Co₄Ni (Immm) / EAM (force field) / frequency of the lowest Γ-point optical mode (negative values denote imaginary frequencies): 101.1 cm-1
mercuric fluoride (Pnma) / hybrid DFT (HSE06) / frequency of the lowest Γ-point optical mode (negative values denote imaginary frequencies): 32.78 cm-1
Ga₃Al₂N₄As (R3m) / DFT (r2SCAN) / frequency of the lowest Γ-point optical mode (negative values denote imaginary frequencies): 40.56 cm-1
Mg₂Al₂Te₄Se (P3̄m1), uniaxial strain ε = -1% along [11̄00] / vdW-DF2 / frequency of the lowest Γ-point optical mode (negative values denote imaginary frequencies): -35.99 cm-1
lithium indium oxide (R3̄m) / MACE-MPA-0+D3(BJ) (machine-learned potential) / frequency of the lowest Γ-point optical mode (negative values denote imaginary frequencies): 122.0 cm-1
CsK₂BiF₆ (R3), using the CsRb₂BiF₆ cell parameters / DFT (PBEsol) / frequency of the lowest Γ-point optical mode (negative values denote imaginary frequencies): 48.65 cm-1
B₂NP (Pmc2₁), +3.6% equibiaxial strain in (001) / DFT (r2SCAN) / frequency of the lowest Γ-point optical mode (negative values denote imaginary frequencies): 256.4 cm-1 / orientation-averaged phonon thermal conductivity at room temperature: 32.58 W m⁻¹ K⁻¹ / average κ_L at room temperature (isotopically pure): 33.81 W m⁻¹ K⁻¹
PdAu₂Sn₄ (R3̄m), uniaxial strain ε = +1% along [0001] / DFT (PBEsol) / frequency of the lowest Γ-point optical mode (negative values denote imaginary frequencies): 28.82 cm-1